| Compound | Space group | Case | Method | Remark | Linear specific heat coefficient γ [mJ/(mol K²)] | measured |
|---|---|---|---|---|---|---|
| trigonal Co2 P2 Ta1 | P-3m1 | - | PBEsol+DMFT | - | 7.305 | - |
| orthorhombic Co1 In2(100) surface | Fddd | 5.2 Å thick layer | PBEsol+DMFT | - | 26.607 | - |
| orthorhombic Ni2 P3 Ti4(010) surface | Amm2 | 5.4 Å thick layer | PBEsol+DMFT | - | 38.151 | - |
| MoWPt4 | C2/m | - | PBEsol+DMFT | - | 9.186 | - |
| tetragonal F6 Na1 Pd1 Tl2 | I4/mmm | - | PBEsol+DMFT | - | 10.55 | - |
| ScTiCo2 | I4/mmm | - | PBEsol+DMFT | - | 19.064 | - |
| tetragonal Al1 Ca1 Ni1 Si2 | I-4m2 | - | PBEsol+DMFT | - | 3.230 | - |
| CoPd3 | R-3m | at 5 GPa | PBEsol+DMFT | - | 93.76 | - |
| NbO | Pm-3m | at 10 GPa | PBEsol+DMFT | - | 2.478 | NbO (ordered defect NaCl, Pm-3m) at ambient pressure: Sommerfeld coefficient = 2.48 mJ/(mol K²) |
| Hf2Zr2TiS10 | R3m | - | PBEsol+DMFT | - | 7.25 | - |
| rhombohedral Cu1 O3 Y1 | R-3c | (0001) biaxial strain, ε = +1.6% | PBEsol+DMFT | - | 4.460 | - |
| trigonal C4 Nb1 Si2 Ta1 | P3m1 | - | PBEsol+DMFT | - | 7.144 | - |
| orthorhombic Co1 Cu1 Mn1 V1 | Pmmm | - | PBEsol+DMFT | - | 45.80 | - |
| trigonal Al2 Cu4 Ti3(11-20) surface | P-3m1 | 4.2 Å thick layer | PBEsol+DMFT | - | 43.308 | - |
| orthorhombic Ru3 V5 | Cmmm | - | PBEsol+DMFT | - | 16.032 | - |
| tetragonal Co6 Ge1 V1 | P4/mmm | under biaxial strain of -1.5% in the (001) plane, other dimensions fixed | PBEsol+DMFT | - | 51.352 | - |
| Sc2Ni2Se7 | Fd-3m | - | PBEsol+DMFT | - | 16.10 | - |
| cubic Ge3 Ni4 Ti1 | Im-3m | - | PBEsol+DMFT | - | 21.336 | - |
| tetragonal Mg1 Ni2 Ta1 | P4/mmm | same cell size and shape as MgTaRh$_2$ | PBEsol+DMFT | - | 5.148 | - |
| hexagonal C1 N1 Nb1 Ta1 | P6$_3$mc | - | PBEsol+DMFT | - | 2.656 | - |
| tetragonal C1 Hf2 Mn2 Si2 | I4/mmm | - | PBEsol+DMFT | - | 37.688 | - |
| orthorhombic Co$_2$C (dicobalt carbide) | Pnnm | (110)-oriented surface, 9.1 Å thick layer | PBEsol+DMFT | - | 22.221 | - |
| tetragonal Fe1 Sc1 Si1 | P4/nmm | - | PBEsol+DMFT | - | 7.671 | - |
| Ti4Cu3Ag3 | Amm2 | - | PBEsol+DMFT | not the ground state | 49.57 | - |